Calculated properties

We ran r2SCAN on a (111)-oriented surface of orthorhombic WVO4 (Pbcn) and found that its work function is 4.40 eV.

We ran r2SCAN on a (0001)-oriented surface of trigonal Al2GaAg2C (P-3m1) and found that its work function is 4.17 eV.